Simulation summary

| compound | symmetry | system | theory | strain energy per atom [meV/atom] | shear stress [GPa] |
|---|---|---|---|---|---|
| CdI2-type SiS2 | P-3m1, #164 | +4.5% shear strain between [0001] and [1-100] | r²SCAN+D3(BJ) | 1.013 | 0.358 |